{"compound": "caesium chloride (CsCl)", "space_group": "P6_3/mmc", "method": "PBE", "unit-cell volume [Å³]": 215.8, "number of formula units Z": 2}
{"compound": "triclinic copper(II) tungstate", "method": "r2SCAN+U", "conventional cell volume [Å³]": 133.7, "number of atoms in the cell": 12}
{"compound": "Sn2InKS6", "space_group": "Cmcm", "method": "r2SCAN+rVV10", "unit cell volume (Z = 4) [Å³]": 1103, "volume per atom [Å³]": 27.58}
{"compound": "HgMnPb2O4", "space_group": "P4/mmm", "method": "PET-OMat-S (machine-learned potential)", "volume of the conventional unit cell [Å³]": 148.7, "number of formula units Z": 1}
{"compound": "PtPoO4", "space_group": "Pnna", "method": "r2SCAN+rVV10", "volume of the conventional unit cell (Z = 4) [Å³]": 295.9}
{"compound": "AlCl3", "space_group": "C2/m", "method": "LAK", "unit cell volume (16 atoms) [Å³]": 359.2, "volume per atom [Å³]": 22.45}
{"compound": "TaNb2Os4Ir", "space_group": "Amm2", "method": "r2SCAN", "cell volume V (Z = 2) [Å³]": 249.0, "volume per atom [Å³]": 15.56}
{"compound": "Ni3RhLu2", "space_group": "R-3m", "method": "PBEsol", "volume of the conventional unit cell (hexagonal axes) [Å³]": 265.7, "number of atoms in the cell": 18}
{"compound": "KNaRbIrH6", "space_group": "F-43m", "method": "r2SCAN+SOC", "unit-cell volume (40 atoms) [Å³]": 581.6, "volume per atom [Å³]": 14.54}
{"compound": "Hg2CdZnSeTe3", "space_group": "Pmm2", "method": "PBEsol+D3", "unit cell volume [Å³]": 244.8, "number of formula units Z": 1}
{"compound": "CuAgYBaO5", "space_group": "P4mm", "method": "PET-OMat-S (machine-learned potential)", "cell volume V [Å³]": 126.2, "number of formula units Z": 1, "volume per atom [Å³]": 14.02}
{"compound": "NaLa5S8", "space_group": "I-4", "method": "PBEsol", "unit-cell volume (Z = 2) [Å³]": 639.3}
{"compound": "Pb3BaLiB3N6", "space_group": "R-3m", "method": "PBEsol", "conventional cell volume (hexagonal axes) [Å³]": 637.2, "number of formula units Z": 3}
{"compound": "cubic cesium lead trichloride", "method": "PBEsol", "volume of the conventional unit cell [Å³]": 177.1, "number of atoms in the cell": 5}
{"compound": "Ru2SrSe6", "space_group": "P-31m", "method": "LAK", "unit cell volume [Å³]": 214.6, "number of atoms in the cell": 9}
{"compound": "NbO2Cl", "space_group": "P4/n", "method": "r2SCAN", "volume of the conventional unit cell (Z = 8) [Å³]": 657.3}
{"compound": "strontium mononitride (SrN)", "space_group": "C2/m", "method": "MACE-MPA-0 (machine-learned potential)", "cell volume V [Å³]": 356.6, "number of formula units Z": 8}
{"compound": "Ti2SiWC4", "space_group": "P3m1", "method": "PBEsol", "volume of the unit cell [Å³]": 194.8, "number of formula units Z": 2, "volume per atom [Å³]": 12.17}
{"compound": "kesterite-type CZGS", "method": "AM05", "conventional cell volume (Z = 2) [Å³]": 292.9}
{"compound": "GeCO4", "space_group": "C2", "method": "SevenNet-l3i5 (machine-learned potential)", "unit cell volume (Z = 4) [Å³]": 348.4}
{"compound": "Al2In4As3Sb3", "space_group": "Cm", "method": "PET-MAD-S 1.6 (machine-learned potential)", "volume of the conventional unit cell (Z = 2) [Å³]": 709.4, "volume per atom [Å³]": 29.56}
{"compound": "Zr2CN", "space_group": "C2/m", "method": "PET-MAD-S 1.6 (machine-learned potential)", "unit cell volume (Z = 4) [Å³]": 201.8}
{"compound": "ZnSnAsP", "space_group": "Cc", "method": "r2SCAN+rVV10", "unit cell volume [Å³]": 377.8, "number of formula units Z": 4}
{"compound": "Ta2CaSrO6", "space_group": "P4/mmm", "method": "vdW-DF-cx", "unit cell volume [Å³]": 129.4, "number of formula units Z": 1}